Within r2SCAN, HfTiN2 (I4_1/amd, tetragonal) is found to have a bulk modulus of 279 GPa.